[r²SCAN and r²SCAN+rVV10] ordered AgIn0.5Al0.5Te2 (I-4, No. 82) (remark: signs depend on the cell's orientation): bare electronic contribution to r41 = 5.13 pm/V, bare electronic contribution to r63 = 5.14 pm/V, bare electronic contribution to r13 = 1.35 pm/V, bare electronic contribution to r51 = 1.35 pm/V
[r2SCAN] TaHfScO6 (P42nm, No. 102) (remark: signs depend on the cell's orientation): bare electronic contribution to r51 = -0.12 pm/V, bare electronic contribution to r13 = -0.13 pm/V, bare electronic contribution to r33 = 0.10 pm/V
[r2SCAN] LaTa7O19 (P-6c2) (remark: signs depend on the cell's orientation): bare electronic contribution to r22 = 0.07 pm/V
[r²SCAN and r²SCAN+rVV10] SrCl2·6H2O (P321, No. 150) (remark: signs depend on the cell's orientation): bare electronic contribution to r11 = -0.17 pm/V, bare electronic contribution to r41 = 0.00 pm/V
[r2SCAN] half-Heusler NbIrGe (F-43m) (remark: signs depend on the cell's orientation): bare electronic contribution to r41 = -0.93 pm/V
[r2SCAN] CNGS (CNGS) (remark: signs depend on the cell's orientation): bare electronic contribution to r11 = 0.36 pm/V, bare electronic contribution to r41 = 0.00 pm/V
[r2SCAN] AlZnLa3S7 (P63, No. 173) (remark: signs depend on the cell's orientation): bare electronic contribution to r33 = -0.14 pm/V, bare electronic contribution to r13 = 0.28 pm/V, bare electronic contribution to r51 = 0.31 pm/V, bare electronic contribution to r41 = 0.00 pm/V
[r2SCAN] ordered In0.5Al0.5N (I-42d, No. 122) (remark: signs depend on the cell's orientation): bare electronic contribution to r41 = -0.18 pm/V, bare electronic contribution to r63 = -0.18 pm/V